Calculated properties

r²SCAN+rVV10 predicts that CuCs₂Br₃Cl in #71 has a conventional cell volume of 459.2 Å³, a number of formula units Z of 2 and a volume per atom of 32.80 Å³.
DFT-LDA gives Al₂PN in #38 (remark: doubtful: it relaxed to a cell whose proportions differ from the given one's by over 8%) a unit cell volume of 113.7 Å³, a number of formula units Z of 2 and a volume per atom of 14.21 Å³.
PET-OMat-S (machine-learned potential) gives epsilon-triiron nitride a unit cell volume of 80.79 Å³ and a number of formula units Z of 2.
r2SCAN meta-GGA predicts that RhAlLi₂S₄ in #15 has a unit cell volume of 505.3 Å³ and a number of formula units Z of 4.
PET-OMAD-S (machine-learned potential) predicts that Ag₆SiSb in #25 has a volume of the unit cell (Z = 1) of 139.0 Å³ and a volume per atom of 17.38 Å³.
r2SCAN meta-GGA gives ordered Ta₀.₅Nb₂.₅Ir in #115 a volume of the unit cell of 136.4 Å³, a number of atoms in the cell of 8 and a volume per atom of 17.05 Å³.
MACE-MPA-0 (machine-learned potential) predicts that gallium in #166 has a cell volume V (hexagonal axes, 36 atoms) of 834.6 Å³ and a volume per atom of 23.18 Å³.
r²SCAN+D4 gives GaZnCuS₃ in #8 a volume of the unit cell (Z = 4) of 449.2 Å³.